Calculated properties

GaCuTa₄ [I422] by MACE-MPA-0 (machine-learned potential) → elastic stiffness constant C44 68.52 GPa, Voigt-Reuss-Hill Poisson ratio ν_VRH 0.359, polycrystalline longitudinal elastic wave velocity vl 4.253 km s⁻¹, polycrystalline shear wave velocity 1.994 km s⁻¹, ΘD (elastic) 262.4 K
BiSbTe₃ [P2/m], Va_Bi by r²SCAN+rVV10 with HSE06 band edges (remark: further charges may be stable) → transition level (+1/-3) above Ev 0.07 eV, transition level (+1/-3) below Ec 0.56 eV